Sn4Zn3PbSe2Te6 in #6 by DFT-r2SCAN (remark: doubtful: the gap is so narrow that the bands may be inverted) => electron effective mass 0.14 m_e
KH2PO3S in Cm, +2% biaxial strain in the (001) plane by DFT-PBEsol => electron effective mass 0.45 m_e
TlInF3 in I4/mmm by r²SCAN+rVV10 => electron effective mass 0.91 m_e
AcAg2O4 in C2/c by DFT-r2SCAN => electron effective mass 2.60 m_e
CuSi2P3 in #9 by DFT-r2SCAN => electron effective mass 0.38 m_e
RbNaAuH3 in P63/mmc by DFT-r2SCAN => electron effective mass 0.61 m_e
CsScSe2 in #166 by r²SCAN+rVV10 => electron effective mass 0.57 m_e
KPaS3 in #148 by r²SCAN+rVV10 => electron effective mass 24.00 m_e
Ca3AlP3 in #62 by DFT-r2SCAN => electron effective mass 0.40 m_e
NbOI2 in #12 by r²SCAN+rVV10 (remark: doubtful) => electron effective mass 0.51 m_e
Cs2SbI5 in #107 by r²SCAN+rVV10 => electron effective mass 0.64 m_e
RbFeSeS in #71 by r²SCAN+rVV10 => electron effective mass 6.50 m_e
Hg2Mo2TeO9 in P21/c by DFT-r2SCAN => electron effective mass 7.10 m_e
SrLaAlO4 in #107 by DFT-r2SCAN => electron effective mass 0.70 m_e
K4TaNb3N8 in #81 by DFT-PBEsol => electron effective mass 0.99 m_e
SrAg2TeS in #63 by DFT-r2SCAN => electron effective mass 0.17 m_e
ZnTiAs2O6 in #8 by DFT-r2SCAN => electron effective mass 3.20 m_e
Li4TeO5 in #87 by r²SCAN, without spin-orbit coupling, over all directions => electron effective mass 0.74 m_e
BaSrCaWO6 in #8 by DFT-r2SCAN => electron effective mass 1.10 m_e
BaBiAtO6 in #149 by DFT-r2SCAN => electron effective mass 2.40 m_e
NaMgGaF6 in #163 by DFT-r2SCAN => electron effective mass 0.60 m_e
Cu2MgSiS4 in Pmn21 by r²SCAN, without spin-orbit coupling, over all directions => electron effective mass 0.30 m_e
CO2-I by HLE17 => electron effective mass 0.83 m_e
GeAs4Se8 in #216 by r²SCAN+rVV10 => electron effective mass 0.21 m_e
K2PdO2 in #36 by BLYP (remark: doubtful) => electron effective mass 2.19 m_e
MgHg2Se3 in Imm2 by r²SCAN+rVV10 => electron effective mass 0.07 m_e
NaGa2Br3 in #139 by r²SCAN+rVV10 => electron effective mass 0.34 m_e
Pa2IBr8 in C2/m by r²SCAN+rVV10 => electron effective mass 3.80 m_e
CoI3 in #12 by DFT (LDA) (remark: doubtful) => electron effective mass 0.96 m_e
Ag3(SO4)F in #215 by DFT-r2SCAN => electron effective mass 0.44 m_e
KAuCl4 in #14, +0.8% [010] uniaxial strain by DFT-r2SCAN => electron effective mass 0.93 m_e
GaAlN2 in #8, (100) plane strained biaxially by +1.5%, remaining dimensions unchanged by DFT-r2SCAN => electron effective mass 0.24 m_e